Simulation summary

Lu3ZrN4 [No. 65] | r2SCAN | volume of the conventional unit cell (16 atoms): 205.6 Å³
Ge3ZnS3Se [No. 160] | PBEsol | unit cell volume (hexagonal axes): 452.2 Å³ | number of atoms in the cell: 24
C5Si7 [No. 156] | PBEsol | volume of the unit cell (Z = 1): 140.5 Å³
RaS (radium sulphide) [No. 225] | r2SCAN+rVV10 | conventional cell volume: 285.6 Å³ | number of formula units Z: 4
SrAs2S4 [No. 1] | r2SCAN | unit cell volume: 184.8 Å³ | number of atoms in the cell: 7
CuAgSb2N4 [I-4] | PBEsol | unit-cell volume: 226.4 Å³ | number of formula units Z: 2
TaWMo2C4 [No. 187] | PET-OMat-S (machine-learned potential) | conventional cell volume (8 atoms): 99.12 Å³
Sc2InN3 [C2/m] | PBEsol | volume of the conventional unit cell (Z = 4): 280.1 Å³ | volume per atom: 11.67 Å³
NaCdIrCl6 [P-31c] | r2SCAN+rVV10 | cell volume: 421.4 Å³ | number of formula units Z: 2
Mo2S [P4/nmm] | r2SCAN | conventional cell volume: 100.5 Å³ | number of formula units Z: 2
Ti6Fe7 [R-3m] | PBEsol | conventional cell volume (hexagonal axes, 39 atoms): 494.4 Å³
Cs2Li4BrCl5 [No. 121] | PET-OMAD-S (machine-learned potential) | unit cell volume: 605.5 Å³ | number of atoms in the cell: 24 | volume per atom: 25.23 Å³
KCuSe [No. 194] | HSE06+D3 | cell volume: 135.9 Å³ | number of formula units Z: 2
Y3Co4As4 [No. 71] | r2SCAN | unit-cell volume: 367.6 Å³ | number of formula units Z: 2
hexagonal close-packed tantalum metal | SevenNet-0 (machine-learned potential) | unit-cell volume (2 atoms): 37.59 Å³
A15 Mo3Ir | PET-OMat-S (machine-learned potential) | unit cell volume: 123.8 Å³ | number of formula units Z: 2